At the DFT (r2SCAN) level, Zr4NiP (P4/mcc) shows a n(Zr 4d) per atom summed over filled states of 3.1, an EF-referenced center of mass of the occupied Zr 4d partial DOS of -1.65 eV, a n(Ni 3d) per atom summed over filled states of 8.8, an EF-referenced center of mass of the occupied Ni 3d partial DOS of -2.33 eV, a n(P 3p) per atom summed over filled states of 3.6 and an EF-referenced center of mass of the occupied P 3p partial DOS of -4.22 eV.
At the r²SCAN+rVV10 level, Nb3SeIBr3Cl3 (P3m1) shows a n(Nb 4d) per atom summed over filled states of 4.0, a VBM-referenced center of mass of the occupied Nb 4d partial DOS of -2.57 eV, a n(Se 4p) per atom summed over filled states of 4.2, a VBM-referenced center of mass of the occupied Se 4p partial DOS of -2.62 eV, a n(I 5p) per atom summed over filled states of 5.2 and a VBM-referenced center of mass of the occupied I 5p partial DOS of -2.68 eV.
According to DFT (r2SCAN), GdAg2Si2 (I4/mmm) has a n(Gd 5d) per atom summed over filled states of 2.2, an EF-referenced center of mass of the occupied Gd 5d partial DOS of -2.85 eV, a n(Gd 4f) per atom summed over filled states of 7.1, an EF-referenced center of mass of the occupied Gd 4f partial DOS of -5.75 eV, a n(Ag 4d) per atom summed over filled states of 9.7 and an EF-referenced center of mass of the occupied Ag 4d partial DOS of -5.79 eV.
According to DFT (r2SCAN), Ba3YbRuIrO9 (P63mc) has a n(Ba 5p) per atom summed over filled states of 5.9, a VBM-referenced center of mass of the occupied Ba 5p partial DOS of -12.18 eV, a n(Yb 5d) per atom summed over filled states of 1.3, a VBM-referenced center of mass of the occupied Yb 5d partial DOS of -3.75 eV, a n(Yb 4f) per atom summed over filled states of 13.1 and a VBM-referenced center of mass of the occupied Yb 4f partial DOS of -1.83 eV.
According to DFT (r2SCAN), La2Rh4P3 (I-4m2) has a n(La 5d) per atom summed over filled states of 2.2, an EF-referenced center of mass of the occupied La 5d partial DOS of -2.91 eV, a n(La 4f) per atom summed over filled states of 0.2, an EF-referenced center of mass of the occupied La 4f partial DOS of -2.08 eV, a n(Rh 4d) per atom summed over filled states of 8.3 and an EF-referenced center of mass of the occupied Rh 4d partial DOS of -2.66 eV.
According to r²SCAN+U, mitscherlichite (K2CuCl4·2H2O) has a n(K 3p) per atom summed over filled states of 6.0, a VBM-referenced center of mass of the occupied K 3p partial DOS of -11.77 eV, a n(Cu 3d) per atom summed over filled states of 9.2, a VBM-referenced center of mass of the occupied Cu 3d partial DOS of -3.44 eV, a n(O 2p) per atom summed over filled states of 5.1 and a VBM-referenced center of mass of the occupied O 2p partial DOS of -4.81 eV.
According to DFT (r2SCAN), La3RuSn2 (Pnma) has a n(La 5d) per atom summed over filled states of 2.1, an EF-referenced center of mass of the occupied La 5d partial DOS of -1.69 eV, a n(La 4f) per atom summed over filled states of 0.2, an EF-referenced center of mass of the occupied La 4f partial DOS of -1.23 eV, a n(Ru 4d) per atom summed over filled states of 7.4 and an EF-referenced center of mass of the occupied Ru 4d partial DOS of -1.71 eV.
According to DFT (r2SCAN), Fe3Ir5 (Cmmm) has a n(Fe 3d) per atom summed over filled states of 6.5, an EF-referenced center of mass of the occupied Fe 3d partial DOS of -3.56 eV, a n(Ir 5d) per atom summed over filled states of 8.0 and an EF-referenced center of mass of the occupied Ir 5d partial DOS of -3.38 eV.
According to r²SCAN+rVV10, P2N7H12Cl (P-1) has a n(Cl 3p) per atom summed over filled states of 5.7 and a VBM-referenced center of mass of the occupied Cl 3p partial DOS of -0.89 eV.
According to DFT (r2SCAN), Y2Rh5Zn2Sn (P4/mbm) has a n(Y 4d) per atom summed over filled states of 2.0, an EF-referenced center of mass of the occupied Y 4d partial DOS of -2.61 eV, a n(Rh 4d) per atom summed over filled states of 8.5, an EF-referenced center of mass of the occupied Rh 4d partial DOS of -2.10 eV, a n(Zn 3d) per atom summed over filled states of 9.9 and an EF-referenced center of mass of the occupied Zn 3d partial DOS of -7.20 eV.
At the DFT (r2SCAN) level, Y2Ga3Ge2 (C2/m) shows a n(Y 4d) per atom summed over filled states of 2.2, an EF-referenced center of mass of the occupied Y 4d partial DOS of -2.53 eV, a n(Ga 4s) per atom summed over filled states of 1.1, an EF-referenced center of mass of the occupied Ga 4s partial DOS of -6.01 eV, a n(Ga 4p) per atom summed over filled states of 1.9 and an EF-referenced center of mass of the occupied Ga 4p partial DOS of -3.60 eV.
According to r²SCAN+rVV10, HgCdTe2 (P-4m2) has a n(Hg 5d) per atom summed over filled states of 10, a VBM-referenced center of mass of the occupied Hg 5d partial DOS of -6.83 eV, a n(Cd 4d) per atom summed over filled states of 10, a VBM-referenced center of mass of the occupied Cd 4d partial DOS of -8.52 eV, a n(Te 5s) per atom summed over filled states of 1.9 and a VBM-referenced center of mass of the occupied Te 5s partial DOS of -11.10 eV.